optB88-vdW predicts that the sodium iron tin oxide NaFeSn2O6 [C2/c] (remark: not the ground state; doubtful) has a directional harmonic mean hole mass ⟨1/m_h*⟩⁻¹ of 1.804 m_e.
r2SCAN meta-GGA gives TiSiC2 [P63mc] (-3% biaxial strain in the (0001) plane, other dimensions held) a directional harmonic mean hole mass ⟨1/m_h*⟩⁻¹ of 0.466 m_e.
In the lab, GaP (F-43m) at ambient pressure shows a hole mass of 0.67 m_e (300 K). DFT-LDA gives zinc-blende GaP (at 4 GPa) a directional harmonic mean hole mass ⟨1/m_h*⟩⁻¹ of 0.215 m_e.
In experiments on unstrained CdS (P63mc), the hole mass is 0.8 m_e (300 K). DFT (PBE) gives zinc-blende CdS (-3.6% biaxial strain in the (001) plane, other dimensions held) a directional harmonic mean hole mass ⟨1/m_h*⟩⁻¹ of 0.298 m_e, an E_strained − E_unstrained of 26.74 meV per atom and an avg. in-plane stress (+ = tension) of -4.795 GPa.
DFT (PBE) gives the magnesium cadmium zinc oxide Mg3Cd3Zn2O8 [Pmm2] a directional harmonic mean hole mass ⟨1/m_h*⟩⁻¹ of 2.443 m_e.
DFT (PBEsol) predicts that B1 BaS has a directional harmonic mean hole mass ⟨1/m_h*⟩⁻¹ of 0.545 m_e, an isotropic shear modulus μ (Hill approximation) of 26.07 GPa, a Hill-averaged Young's modulus of 65.94 GPa, an elastic stiffness coefficient c11 of 104.8 GPa and an elastic stiffness coefficient c12 of 17.61 GPa.
vdW-DF-cx gives NaCl-type SrS a directional harmonic mean hole mass ⟨1/m_h*⟩⁻¹ of 0.500 m_e.
r2SCAN meta-GGA gives the scandium indium gallium nitride ScInGaN3 [P3m1] (remark: doubtful) a directional harmonic mean hole mass ⟨1/m_h*⟩⁻¹ of 0.674 m_e.
DFT (PBEsol) gives ZrSiC2 [P3m1] (remark: doubtful) a directional harmonic mean hole mass ⟨1/m_h*⟩⁻¹ of 0.394 m_e.
revTPSS predicts that the magnesium zinc selenide MgZnSe2 [P3m1] (-0.5% biaxial strain in the (0001) plane) has a directional harmonic mean hole mass ⟨1/m_h*⟩⁻¹ of 0.371 m_e, an E_strained − E_unstrained of 0.841 meV per atom and an avg. in-plane stress (+ = tension) of -0.485 GPa.
revPBE predicts that matlockite PbFCl (at 2 GPa) (remark: doubtful) has a directional harmonic mean hole mass ⟨1/m_h*⟩⁻¹ of 0.913 m_e.
In the lab, unstrained SiC (3C, F-43m) shows a hole mass of 0.45 m_e. GFN1-xTB (tight binding) predicts that zinc-blende SiC (-3% uniaxial strain along [001]) has a directional harmonic mean hole mass ⟨1/m_h*⟩⁻¹ of 0.752 m_e, an E_strained − E_unstrained of 7.723 meV per atom and an axial stress under uniaxial loading (tensile positive) of -7.172 GPa.